Simulation summary

Sr2AlS3 (P21)
functional: r2SCAN
volume: 26 Å³/atom

tetragonal TiRu4Sn3 (I4/mmm, no. 139)
functional: r2SCAN
bulk modulus: 209 GPa